Calculated properties

1. 2H-barium manganite [P63/mmc]: DFT-r2SCAN computed min. direct gap 2.75 eV
2. Au4Sb [I4/m]: DFT-r2SCAN stiffness coefficient c11 130 GPa, stiffness coefficient c12 116 GPa, stiffness coefficient c13 119 GPa, stiffness coefficient c33 140 GPa, stiffness coefficient c44 8.7 GPa, stiffness coefficient c66 8.8 GPa
3. HfZr3Nb(010) [P-1], 21.0 Å thick: DFT-HSE06 D(E) averaged from about 0.2 eV below to about 0.2 eV above EF 0.924 states/eV per atom
4. amorphous SiO2-B2O3-GeO2 (20.5 mol% GeO2 and 13.6 mol% B2O3, balance SiO2): r2SCAN+rVV10 (remark: a learned potential made the glass; the cells have voids) dielectric constant (electronic part) 2.25, ε(0) 4.12